Calculated properties

DFT (r2SCAN) predicts that Rh2Al3P (P-4m2) (element: Rh) has a mean Rh 3d5/2 core-level shift due to screening of 0.52 eV.
DFT (r2SCAN) gives hexagonal P2Rh2Si (P6_3/mmc) (element: Rh) a mean Rh 3d5/2 core-level shift due to screening of 0.39 eV.
DFT (r2SCAN) predicts that orthorhombic BaRh (Cmcm) (element: Rh) has a mean Rh 3d5/2 core-level shift due to screening of 0.18 eV.